We ran r2SCAN+rVV10 on Tl4Ce3MnSe8 (R-3m) and found that its formation energy is -1.33 eV/atom.
We ran r²SCAN on K2Ca6Si4O15 (P2/c) and found that its E_hull is 0.0 meV per atom, its cohesive energy is 5.95 eV/atom and its density is 3.17 g cm⁻³.
We ran r²SCAN on LiP (P2_1/c) (temperature: 300 K) and found that its a-axis phonon thermal conductivity κ_ph is 1.8 W/m·K, its lattice thermal conductivity along the b axis is 3.0 W/m·K and its lattice thermal conductivity along the c axis is 1.5 W/m·K.
We ran r2SCAN+rVV10 on C9H12N2O3 (P-1) and found that its average partial charge on carbon by Bader partitioning is 0.60 e, its average partial charge on hydrogen by Bader partitioning is 0.06 e, its average partial charge on oxygen by Bader partitioning is -1.19 e and its average partial charge on nitrogen by Bader partitioning is -1.28 e.
When K2LaBiO4 (P2/m) is calculated with r2SCAN shifted to the HSE06 gap, the refractive index at 589 nm normal to the ab plane is 2.03, the refractive index n along [010] at λ = 589 nm is 2.19 and the real part of the refractive index for E ∥ a at 589 nm is 2.19.
We ran EAM (force field) on Cu2Al5 (I4/mmm) (-0.75% biaxial strain in the (100) plane) and found that its volume per atom is 14.3 Å³ per atom.
We ran r²SCAN on Cu2GaSe2S (Cc) and found that its g(E_F) is 0.48 per eV per atom.
We ran r²SCAN on Zr3NiRhAuAl3 (P-6) and found that its absolute value of the nuclear quadrupole coupling constant of nickel is 9.36 MHz, its highest zero-field quadrupole resonance frequency of the Ni nuclei is 4.68 MHz, its Rh-site V_zz is 17.4 ×10²¹ V/m², its η of the EFG at Rh is 0.00, its Al-site V_zz is -0.83 ×10²¹ V/m² and its η of the EFG at Al is 0.50.